Simulation summary

r2SCAN+DMFT at 600 K with U = 7 eV and a fixed double counting run on Ni-Pd-Ag compound Ni2Pd6Ag [I4/mmm], u: 7.0, double counting: fixed, bands: r2scan, kelvin: 600 finished: magnetic ions' share of the states at the poorer edge of the gap by DMFT, taken as 0 if there is no gap or a wide band sets it = 0.00 %
PBEsol+DMFT at 600 K with a fixed double counting run on ScMn2B (scandium manganese boride) [Cmcm], double counting: fixed, bands: pbesol, kelvin: 600 finished: magnetic ions' share of the states at the poorer edge of the gap by DMFT, taken as 0 if there is no gap or a wide band sets it = 0.00 %, mean lasting moment of the Mn atoms by DMFT = 1.39 μB
r2SCAN+DMFT at 600 K with a fixed double counting run on TiMnH (titanium manganese hydride) [P4/mmm], double counting: fixed, bands: r2scan, kelvin: 600 finished: magnetic ions' share of the states at the poorer edge of the gap by DMFT, taken as 0 if there is no gap or a wide band sets it = 0.00 %
PBEsol+DMFT at 600 K with a fixed double counting run on Cr6Co3NiSi2C2 [R-3m], double counting: fixed, bands: pbesol, kelvin: 600 finished: magnetic ions' share of the states at the poorer edge of the gap by DMFT, taken as 0 if there is no gap or a wide band sets it = 0.00 %
r2SCAN+DMFT at 600 K with a fixed double counting run on AcFe5P3 (actinium iron phosphide) [Cmcm], double counting: fixed, bands: r2scan, kelvin: 600 finished: magnetic ions' share of the states at the poorer edge of the gap by DMFT, taken as 0 if there is no gap or a wide band sets it = 0.00 %
r2SCAN+DMFT at 600 K with a fixed double counting run on MnPo2 [P-3m1], double counting: fixed, kelvin: 600 finished: magnetic ions' share of the states at the poorer edge of the gap by DMFT, taken as 0 if there is no gap or a wide band sets it = 0.00 %
PBEsol+DMFT at 600 K with a fixed double counting run on Mn3Al2B3 (manganese aluminum boride) [Cmcm], double counting: fixed, bands: pbesol, kelvin: 600 finished: magnetic ions' share of the states at the poorer edge of the gap by DMFT, taken as 0 if there is no gap or a wide band sets it = 0.00 %
PBEsol+DMFT at 600 K with J = 0.62 eV and a fixed double counting run on MnNb7S4 (manganese niobium sulfide) [P4mm], j: 0.62, double counting: fixed, bands: pbesol, kelvin: 600 finished: magnetic ions' share of the states at the poorer edge of the gap by DMFT, taken as 0 if there is no gap or a wide band sets it = 0.00 %
PBEsol+DMFT at 600 K with a fixed double counting run on Mn3As (manganese arsenide) [Pm-3n], double counting: fixed, bands: pbesol, kelvin: 600 finished: magnetic ions' share of the states at the poorer edge of the gap by DMFT, taken as 0 if there is no gap or a wide band sets it = 0.00 %
PBEsol+DMFT at 600 K with a fixed double counting run on MnO3 (manganese(VI) oxide) [R-3c], double counting: fixed, bands: pbesol, kelvin: 600 finished: magnetic ions' share of the states at the poorer edge of the gap by DMFT, taken as 0 if there is no gap or a wide band sets it = 0.00 %, mean lasting moment of the Mn atoms by DMFT = 1.03 μB
PBEsol+DMFT at 600 K with a fixed double counting run on Y-Co-Cu compound YCo2Cu3 [P6/mmm], double counting: fixed, bands: pbesol, kelvin: 600 finished: magnetic ions' share of the states at the poorer edge of the gap by DMFT, taken as 0 if there is no gap or a wide band sets it = 0.00 %
PBEsol+DMFT at 600 K with a fixed double counting run on Fe-Ni compound Fe4Ni3 [P-1] finished: magnetic ions' share of the states at the poorer edge of the gap by DMFT, taken as 0 if there is no gap or a wide band sets it = 0.00 %
r2SCAN+DMFT at 600 K with J = 0.53 eV run on Sr3Ru2O7 [I4/mmm], j: 0.53, double counting: following, bands: r2scan, kelvin: 600 finished: magnetic ions' share of the states at the poorer edge of the gap by DMFT, taken as 0 if there is no gap or a wide band sets it = 0.00 %
r2SCAN+DMFT at 600 K with a fixed double counting run on Fe-Ni compound Fe7Ni2 [P-3m1] finished: magnetic ions' share of the states at the poorer edge of the gap by DMFT, taken as 0 if there is no gap or a wide band sets it = 0.00 %
PBEsol+DMFT at 600 K with a fixed double counting run on Co-Ni compound Co4Ni [R-3m], double counting: fixed, bands: pbesol, kelvin: 600 finished: magnetic ions' share of the states at the poorer edge of the gap by DMFT, taken as 0 if there is no gap or a wide band sets it = 0.00 %
r2SCAN+DMFT at 600 K run on RuOs2O6 [Pnnm] finished: magnetic ions' share of the states at the poorer edge of the gap by DMFT, taken as 0 if there is no gap or a wide band sets it = 0.00 %, quasiparticle weight by DMFT = 0.94
r2SCAN+DMFT at 600 K with a fixed double counting run on Fe2Pd6B (iron palladium boride) [Fm-3m], double counting: fixed, bands: r2scan, kelvin: 600 finished: magnetic ions' share of the states at the poorer edge of the gap by DMFT, taken as 0 if there is no gap or a wide band sets it = 0.00 %, mean lasting moment of the Fe atoms by DMFT = 2.99 μB
r2SCAN+DMFT at 600 K with a fixed double counting run on Er-Mg-Mn compound Er4MgMn [F-43m], double counting: fixed, bands: r2scan, kelvin: 600 (remark: 4f levels left out) finished: magnetic ions' share of the states at the poorer edge of the gap by DMFT, taken as 0 if there is no gap or a wide band sets it = 0.00 %
PBEsol+DMFT at 600 K with a fixed double counting run on SrMg2Fe2Cu2P4 [I4mm], double counting: fixed, bands: pbesol, kelvin: 600 finished: magnetic ions' share of the states at the poorer edge of the gap by DMFT, taken as 0 if there is no gap or a wide band sets it = 0.00 %
PBEsol+DMFT at 600 K with a fixed double counting run on Ti-Mo-Mn compound Ti6Mo2Mn11 [P-6m2], double counting: fixed, bands: pbesol, kelvin: 600 finished: magnetic ions' share of the states at the poorer edge of the gap by DMFT, taken as 0 if there is no gap or a wide band sets it = 0.00 %
r2SCAN+DMFT at 600 K with a fixed double counting run on Cr-Ru-Al compound CrRu3Al2 [P-3m1], double counting: fixed, bands: r2scan, kelvin: 600 finished: magnetic ions' share of the states at the poorer edge of the gap by DMFT, taken as 0 if there is no gap or a wide band sets it = 0.00 %
PBEsol+DMFT at 600 K with a fixed double counting run on Ba2V5SbAs4 [I4/m], double counting: fixed, bands: pbesol, kelvin: 600 finished: magnetic ions' share of the states at the poorer edge of the gap by DMFT, taken as 0 if there is no gap or a wide band sets it = 0.00 %
PBEsol+DMFT at 600 K with a fixed double counting run on Ni8Pt [P-3m1], double counting: fixed, bands: pbesol, kelvin: 600 finished: magnetic ions' share of the states at the poorer edge of the gap by DMFT, taken as 0 if there is no gap or a wide band sets it = 0.00 %
PBEsol+DMFT at 600 K with a fixed double counting run on Nb-Co compound Nb5Co3 [P4/mmm], double counting: fixed, bands: pbesol, kelvin: 600 finished: magnetic ions' share of the states at the poorer edge of the gap by DMFT, taken as 0 if there is no gap or a wide band sets it = 0.00 %